compound, space group, case, functional, remark, result
CuZnAuSiTeSe2S, P21, -, r2SCAN, -, energy of formation -0.35 eV/atom
SnZnSeTe, Pm, -, r2SCAN, doubtful: the gap is so narrow that the bands may be inverted, mean electron mass 0.16 m_e
C18H14O4, P-1, -, r²SCAN+rVV10, -, hole mass (at 4° from [1−10]) 16 m_e
ScZrW4, F-43m, -, r2SCAN, -, mean Bader basin volume (Sc) 10.8 Å³; mean Bader basin volume (Zr) 14.8 Å³; mean Bader basin volume (W) 21.2 Å³
tetragonal SrHBr(001) on orthorhombic InI(010), -, -, r²SCAN+rVV10 with HSE06 band edges, -, valence offset (film less substrate) -2.21 eV; conduction offset (film less substrate) 1.15 eV
Lu2Mn2O7, Fd-3m, at 600 K, r²SCAN+U, -, median free path (heat carriers) 17 nm; median speed (heat carriers) 3.4 km/s; median lifetime (heat carriers) 4.9 ps
calcioaravaipaite (Ca2PbAlF9), -, -, r²SCAN+rVV10, -, "electrons per atom (filled shells, F 2p) 5.7; band centre from the valence band top (filled shells, F 2p) -2.26 eV"
Ca2As, I4/mmm, -, r²SCAN + spin-orbit coupling, "The undoped crystal's own electrons and holes change the coefficient by 10 μV/K or more up to 10²¹ per cm³ at 300 K, up to 10²¹ at 600 K and up to 10²¹ at 900 K, and the second set's often at heavier doping and lower temperature too. Those values, of which some even have their sign reversed, hang on the overlap, and on giving electrons and holes the same relaxation time. r2SCAN can close a real gap. HSE06 gives these bands a gap of 0.39 eV", undoped conductivity over relaxation time (300 K) 7.2 ×10¹⁸ per Ω m s; undoped conductivity over relaxation time (600 K) 11 ×10¹⁸ per Ω m s; undoped conductivity over relaxation time (900 K) 15 ×10¹⁸ per Ω m s
(VO)3(AsO4)2·2H2O, P-1, -, r²SCAN+U, -, electron mass (at 3° from b) 1.1 m_e; electron mass (along a) 14 m_e
NdY3S6, P21/m, at 600 K, r2SCAN, -, frequency below which heat is carried in 100 nm grains (50%) 58 cm-1; frequency below which heat is carried in 100 nm grains (90%) 138 cm-1
PdRh3Te6, R3, -, r2SCAN, -, elastic constant (C15) 0.8 GPa
Er2ZrS5, Pnma, -, r2SCAN, -, energy of formation -2.17 eV/atom
Sc2Ir6C, Fm-3m, -, r2SCAN, -, elastic constant (C11) 452 GPa; elastic constant (C12) 193 GPa; elastic constant (C44) 169 GPa
HfTa3V8, P3m1, "neutral Ta_V defect (site 3 of 4), 36-atom cell", r2SCAN, -, mean outward shift of the defect site's first shell of neighbours 0.041 Å; largest shift of a host atom 0.070 Å
GdIr4B4, P42/n, -, r2SCAN, -, bulk modulus 249 GPa
MgTiRhGa, F-43m, -, r2SCAN, -, elastic constant (C11) 170 GPa; elastic constant (C12) 129 GPa; elastic constant (C44) 101 GPa
In4Te2SeS, R3m, +0.75% biaxial strain in the (0001) plane, r²SCAN+D4, -, "energy relative to the unstrained cell 0.798 meV/atom; mean in-plane stress, positive in tension 0.527 GPa"
langasite-type La3Ga5SnO14(10-10) slab, -, "top layer Ga, then O, from the bulk band edges", HSE06, -, surface electron affinity 3.58 eV
C7H5F2NO2, P212121, -, r²SCAN+rVV10, -, field gradient Vzz (N) -10.7 ×10²¹ V/m²; field gradient's asymmetry (N) 0.98; quadrupole coupling size (N) 5.29 MHz; highest NQR line (N) 5.26 MHz
Sc2Pd3Ge2, C2/m, -, r2SCAN, -, elastic constant (C46) 8.6 GPa
ordered Ta0.5Nb0.5Ga, Pm, -, HISS, -, volume 16.1 Å³/atom
"amorphous germanium-phosphorus-tellurium-selenium (5 at.% Ge, 15 at.% P, 45 at.% Te and 35 at.% Se)", -, -, r²SCAN+rVV10, a learned potential made the glass, harmonic heat capacity (100 K) 0.194 J/(g K); harmonic heat capacity (150 K) 0.224 J/(g K); harmonic heat capacity (200 K) 0.239 J/(g K); harmonic heat capacity (250 K) 0.248 J/(g K); harmonic heat capacity (300 K) 0.253 J/(g K); harmonic heat capacity (400 K) 0.259 J/(g K)
Cs2ZnNp2S6, C2/m, -, r²SCAN+rVV10 shifted to the HSE06 gap, -, refractive index at 589 nm (nearly perpendicular to the ab plane) 2.15; refractive index at 589 nm (at 31° from b) 2.42; refractive index at 589 nm (at 32° from a) 2.48
Al3O3N, R-3m, conduction electrons, HSE06 + spin-orbit coupling, -, Seebeck coefficient at 300 K (doping 1e+18 per cm³) -368 μV/K; Seebeck coefficient at 300 K (doping 1e+19 per cm³) -181 μV/K; Seebeck coefficient at 300 K (doping 1e+20 per cm³) -53 μV/K